r2SCAN+rVV10 predicts that MoSeTe on Mo0.5W0.5Te2 has an interlayer binding energy per unit area of 17.20 meV/Å², an interlayer distance of 3.919 angstrom and an interface dipole barrier of -0.03 eV.
r2SCAN+rVV10 gives Zn2Ni2WTi (space group P-3m1, no. 164) a mean density of states in a window of roughly ±0.2 eV centred on EF of 0.379 states/eV per atom, an isotropically averaged Drude plasma energy of 3.462 eV, an ωp (basal plane) of 3.051 eV, a ħω_p,c of 4.164 eV, a ρ × λ (directional average) of 16.84 10⁻¹⁶ Ω m² and a resistivity–mean free path product in the basal plane of 20.30 10⁻¹⁶ Ω m².